First-principles data

crystal	space group	theory	result
WMo2Nb2Al	Cm	PET-MAD-S 1.6 (machine-learned potential)	cell volume V (Z = 4) 390.3 Å³; volume per atom 16.26 Å³
CuN3	I41/a	r2SCAN0	cell volume V 435.5 Å³; number of atoms in the cell 32
pyrite-type MgSe2	Pa-3	r2SCAN+rVV10	cell volume V (Z = 4) 267.0 Å³
CuPAs2	I-42d	r2SCAN	cell volume V 320.8 Å³; number of atoms in the cell 16; volume per atom 20.05 Å³
ZrFeRbF7	Cmcm	PBE+U	cell volume V 620.4 Å³; number of atoms in the cell 40
Pd2In4LiSr	Immm	PET-OMat-S (machine-learned potential)	cell volume V 367.4 Å³; number of formula units Z 2
Fe3VTaY	R3m	PBEsol	cell volume V (hexagonal axes, 18 atoms) 254.3 Å³; volume per atom 14.13 Å³
SnHgCs2Te4	I-42m	LDA	cell volume V 572.9 Å³; number of atoms in the cell 16
Cu4MnSe4	I-42m	PBEsol	cell volume V (18 atoms) 336.0 Å³; volume per atom 18.67 Å³
PdTeBr2	P-1	r2SCAN+rVV10	cell volume V 214.6 Å³; number of atoms in the cell 8; volume per atom 26.83 Å³
ZnPd2V	P4/mmm	PET-OMAD-S (machine-learned potential)	cell volume V (Z = 1) 54.78 Å³
Sr2ZnAsBi	Cmc21	PET-OMat-S (machine-learned potential)	cell volume V (20 atoms) 635.5 Å³; volume per atom 31.77 Å³